CaYPS [P4/mmm]; MACE-MPA-0 (machine-learned potential); volume of the unit cell 92.22 Å³; number of formula units Z 1
Li2TaNbO6 [R-3]; MACE-MPA-0 (machine-learned potential); volume of the unit cell (hexagonal axes, 30 atoms) 330.7 Å³; volume per atom 11.02 Å³
Rb4U3PuS12 [Im-3m]; r2SCAN+rVV10; volume of the unit cell (40 atoms) 1116 Å³
Ba3Cu2O5 [Immm]; CHGNet 0.3.0 (machine-learned potential); volume of the unit cell 335.8 Å³; number of atoms in the cell 20
W2Mo5 [I4/mmm]; r2SCAN meta-GGA; volume of the unit cell 219.9 Å³; number of atoms in the cell 14; volume per atom 15.71 Å³
NiAs-type SnCu [P63/mmc]; BLYP; volume of the unit cell 84.32 Å³; number of atoms in the cell 4; volume per atom 21.08 Å³
Hf2NbTe2 [I4/mmm]; r2SCAN+rVV10; volume of the unit cell (Z = 2) 240.1 Å³
Sr3Zn2Ga4 [P-3m1]; r2SCAN meta-GGA; volume of the unit cell (Z = 1) 230.7 Å³
SrAg3Mn4O12 [Im-3]; r2SCAN+U; volume of the unit cell 425.2 Å³; number of formula units Z 2
YbTe [Fm-3m]; DFT (PBEsol); volume of the unit cell 241.5 Å³; number of formula units Z 4; volume per atom 30.19 Å³
AlSe [Fm-3m]; r2SCAN+SOC; volume of the unit cell (8 atoms) 161.5 Å³; volume per atom 20.19 Å³
KHgCl3 [Pm-3m]; SCAN+rVV10; volume of the unit cell 143.5 Å³; number of formula units Z 1
C20H28N2O4 [P-1]; r2SCAN+rVV10; volume of the unit cell (54 atoms) 446.0 Å³
LaMg4In2 [Pnnm]; r2SCAN meta-GGA; volume of the unit cell (Z = 2) 351.8 Å³
zircon-type DyVO4; r2SCAN meta-GGA; volume of the unit cell 318.0 Å³; number of atoms in the cell 24
CuAlCr2Te4 [I-4]; r2SCAN+rVV10; volume of the unit cell 455.8 Å³; number of formula units Z 2